| Compound | Space group | System | lab value | Functional | Remark | Result |
|---|---|---|---|---|---|---|
| PbAsO<sub>2</sub>Cl | #19 | - | - | r²SCAN shifted to the HSE06 gap | - | photon energy hν at the 1 per micron onset of direct absorption 4.58 eV; theoretical absorption onset relative to the band gap 0.11 eV; photon energy hν at the 10 per micron onset of direct absorption 4.79 eV; α<sub>direct</sub> at λ = 589 nm 0.00 per μm; photovoltaic efficiency limit of a 0.5 μm film from direct optical transitions 0.0 % |
| La<sub>2</sub>IrIn | #123 | - | - | r2SCAN | - | In 5s orbital occupancy per atom 1.3; normalized first moment of the occupied In 5s projected density of states about E<sub>F</sub> -5.16 eV; In 5p orbital occupancy per atom 2.0; normalized first moment of the occupied In 5p projected density of states about E<sub>F</sub> -1.46 eV |
| CrSnV<sub>3</sub>Te<sub>8</sub> | #160 | - | - | r²SCAN+rVV10 | - | elastic constant C<sub>11</sub> 75.0 GPa; elastic constant C<sub>12</sub> 25.5 GPa; elastic constant C<sub>13</sub> 27.2 GPa; elastic constant C<sub>33</sub> 86.9 GPa; elastic constant C<sub>44</sub> 19.3 GPa; elastic constant C<sub>14</sub> 5.0 GPa |
| VCrP<sub>8</sub> | #5 | using the TiCrP<sub>8</sub> cell parameters | - | MS-PBEl | - | total magnetic moment per atom 0.2 μB per atom |
| Sc3RuAg2 | P4/mmm | +2% uniaxial strain along [001], other dimensions held | - | HSE06 | - | frequency of the lowest Γ-point optical mode (negative values denote imaginary frequencies) 74.61 cm^-1 |
| NbRu<sub>2</sub>Ir | #123 | (001)-oriented surface, NbIr-terminated, with 2 Ru beneath and, on the other side, terminated by 2 Ru, with NbIr beneath | - | r2SCAN | - | average surface formation energy 3.16 J m-2; average isotropic surface stress (positive = tensile) 3.1 N/m |
| La<sub>2</sub>Zr<sub>2</sub>O<sub>5</sub>Te<sub>2</sub> | #139 | - | - | SevenNet-0 (machine-learned potential) | - | Voigt–Reuss–Hill shear modulus 32.45 GPa; VRH-averaged elastic modulus E 84.78 GPa; elastic stiffness coefficient c<sub>11</sub> 154.6 GPa; elastic stiffness coefficient c<sub>12</sub> 54.29 GPa; elastic stiffness coefficient c<sub>13</sub> 51.47 GPa; elastic stiffness coefficient c<sub>33</sub> 75.67 GPa |
| melt-quenched amorphous Ga<sub>2</sub>O<sub>3</sub>-In<sub>2</sub>O<sub>3</sub>-SnO<sub>2</sub>-ZnO (molar ratio 37.8:30.3:18.5:13.4) | - | - | - | r²SCAN+rVV10 | a learned potential made the glass | ρ 6.11 g/cm³ |
| NiGa2O4 | Imma | - | - | HSE06 | - | magnitude of the largest Ni magnetic moment within atomic spheres 1.69 Bohr magnetons |
| La2Au2Ga3 | C2/m | - | - | r2SCAN | - | nearest-neighbour Ga–Ga distance 2.58 Å; first-neighbor distance r(Au–Ga) 2.69 Å; first-neighbor distance r(La–Au) 3.17 Å |
| Cd<sub>3</sub>ZnSe<sub>4</sub> | #215 | self-trapped electron polaron | - | r²SCAN+rVV10 | no self-trapped carrier was found | trapping energy E<sub>trap</sub> 0.00 eV |
| BaLaGaS<sub>4</sub> | #11 | p-type conduction | - | HSE06 + SOC | - | Seebeck coefficient S at T = 300 K and doping concentration 1e+18 cm⁻³ 530 uV/K; Seebeck coefficient S at T = 300 K and doping concentration 1e+19 cm⁻³ 334 uV/K; Seebeck coefficient S at T = 300 K and doping concentration 1e+20 cm⁻³ 154 uV/K; Seebeck coefficient S at T = 300 K and doping concentration 1e+21 cm⁻³ 29 uV/K |
| Rb<sub>4</sub>Al<sub>3</sub>InBi<sub>4</sub>H<sub>4</sub> | #156 | - | - | PBEsol+D3(BJ) | doubtful: it includes the strain energy of another functional's geometry | mixing enthalpy with respect to P3m1 RbInBiH and P3m1 RbAlBiH 0.213 meV atom⁻¹ |
| Si0.78125Ge0.21875/Ge0.9375Sn0.0625 on Si0.5Ge0.5(001) | - | - | - | HSE06 + SOC | - | electron barrier from Si<sub>0.78125</sub>Ge<sub>0.21875</sub> into Ge<sub>0.9375</sub>Sn<sub>0.0625</sub> 0.426 eV; hole barrier from Si<sub>0.78125</sub>Ge<sub>0.21875</sub> into Ge<sub>0.9375</sub>Sn<sub>0.0625</sub> -0.818 eV; theoretical energy gap of Si<sub>0.78125</sub>Ge<sub>0.21875</sub> 0.870 eV; theoretical energy gap of Ge<sub>0.9375</sub>Sn<sub>0.0625</sub> 0.479 eV |
| Fe5Zn2Ga | I4/mmm | - | - | r²SCAN + SOC | - | spin magnetization μ₀M 1.50 T |
| VMn<sub>2</sub>Co | #123 | - | - | r2SCAN | - | enthalpy of formation -0.2 eV/atom |
| Sr3MgPtO6 | R-3c | - | - | r2SCAN | - | bulk modulus 119 GPa |
| Ti<sub>6</sub>PtGa<sub>5</sub> | #71 | - | - | r2SCAN | - | bulk modulus 134 GPa |
| ScVO<sub>2</sub>(SeO<sub>3</sub>)<sub>2</sub> | #14 | - | - | r²SCAN shifted to the HSE06 gap | - | n<sub>∞</sub> 2.01; optical dielectric constant 4.03; index of refraction n for 589 nm light 2.07; long-wavelength Δn 0.125; birefringence Δn at 589 nm 0.144; V-number 23 |
| Rb<sub>2</sub>MoBrCl<sub>6</sub> | #1 | - | - | r²SCAN+U+rVV10 | - | electron effective mass for density of states calculations 9.2 m_e; effective density of states in the conduction band at 300 K 7e+20 cm^-3; energy offset of the next same-spin conduction band 0.46 eV; spin splitting between the conduction band edges 1.70 eV; effective hole mass 7.5 m_e; m*<sub>DOS</sub>,h 5.8 m_e |
| Ti<sub>6</sub>VMn<sub>2</sub> | #12 | - | - | r2SCAN | - | principal component of the electric field gradient at the vanadium site 1.39 ×10²¹ V/m²; asymmetry parameter η of the V EFG tensor 0.39; V quadrupolar coupling constant C<sub>Q</sub> (absolute value) 1.75 MHz; position of the highest-frequency peak in the vanadium NQR spectrum 0.369 MHz; principal component of the electric field gradient at the manganese site -0.66 ×10²¹ V/m²; asymmetry parameter η of the Mn EFG tensor 0.39 |
| Ti<sub>2</sub>PdAu<sub>2</sub> | #63 | - | - | r2SCAN | - | enthalpy of formation -0.5 eV/atom |
| Y<sub>6</sub>TeO<sub>12</sub> | #148 | electrons in the conduction band | - | r²SCAN + SOC | - | maximum power factor per unit relaxation time (PF/τ) at 300 K 3.6 ×10¹⁰ W/(m K² s); maximum power factor per unit relaxation time (PF/τ) at 600 K 9.3 ×10¹⁰ W/(m K² s); maximum power factor per unit relaxation time (PF/τ) at 900 K 14 ×10¹⁰ W/(m K² s) |
| zinc-blende HgSe | - | -1% (111) biaxial strain | unstrained HgSe (F-43m): density 8.25 g/cm³ (300 K); unstrained HgSe (zinc blende, F-43m): a = 6.07 Å (300 K) | r2SCAN | - | cell parameter a 6.171 Å; mass density 7.903 g/cm³; avg. NN distance r<sub>NN</sub> 2.671 Å; distance from mercury to the closest atom in its first coordination shell 2.671 Å; distance from Hg to its farthest first-shell neighbor 2.673 Å; relative change in the (111) interplanar spacing 0.939 % |
| CaI<sub>4</sub> | #2 | - | - | r²SCAN+rVV10 | - | cohesive energy E<sub>c</sub> 2.68 eV/atom; mass density 4.59 g/cm³; energy of formation including the spin-orbit interaction -1.064 eV/atom |
| CdSnP<sub>14</sub> | #62 | - | - | r2SCAN | - | CBM effective mass 1.20 m_e |
| Ti<sub>3</sub>Ni<sub>3</sub>GeSi<sub>2</sub> | #44 | - | - | SevenNet-0 (machine-learned potential) | without LO-TO splitting | ω<sub>max</sub>(Γ) 330 cm^-1 |
| ScNb<sub>2</sub>O<sub>6</sub> | #136 | - | - | r2SCAN | - | V<sub>avg</sub> (vs. Li, lower cutoff 0.05 V) 0.92 V; lithium storage capacity with a lower cutoff voltage of 0.05 V 738 mAh/g; ΔV/V (Li half-cell, discharged to 0.05 V) 61 % |
| InGa<sub>2</sub>Al<sub>2</sub>N<sub>5</sub> | #119 | - | - | HSE06 | - | theoretical direct gap E<sub>g</sub>,dir 2.666 eV |
| interface of Ca<sub>0.5</sub>Sr<sub>0.5</sub>SnO<sub>3</sub> with La<sub>0.5</sub>Y<sub>0.5</sub>Ga<sub>0.5</sub>Sc<sub>0.5</sub>O<sub>3</sub> grown on La<sub>0.5</sub>Y<sub>0.5</sub>Ga<sub>0.5</sub>Sc<sub>0.5</sub>O<sub>3</sub>(001) | - | - | - | a dielectric-dependent hybrid + SOC | this method failed a lab check: barrier for electrons | electron barrier from Ca0.5Sr0.5SnO3 into La0.5Y0.5Ga0.5Sc0.5O3 2.466 eV |
| Ti<sub>4</sub>InPN<sub>2</sub> | #187 | - | - | r2SCAN | - | mean Ti Bader volume 9.5 Å3; mean In Bader volume 25.2 Å3; mean P Bader volume 18.7 Å3; mean N Bader volume 12.0 Å3 |
| Ti2AgN | P-3m1 | - | - | r2SCAN | the magnetic order is undecided | largest local moment 0.18 Bohr magnetons; saturation magnetization 0.03 T; magnitude of the spin polarisation P at the Fermi energy 7 %; ferromagnetic stabilization energy relative to the lowest competing magnetic order 0.2 meV per magnetic atom |